Computed values

Calculations on Cd2V2O7 (space group C2/m) with DFT-PBEsol (remark: doubtful: two programs disagree under PBEsol) yield a mean linear thermal expansivity at room temperature of 3.691 ppm/K. With DFT-r2SCAN, we obtain for delafossite AgAlO2 (space group R-3m) (under 6 GPa) (remark: doubtful: the k-mesh, or the interpolation on it, may be too coarse) a mean linear thermal expansivity at room temperature of 5.433 ppm/K, a linear expansion coefficient α∥c at room temperature of 2.088 ppm/K and a Grüneisen parameter at room temperature of 1.169.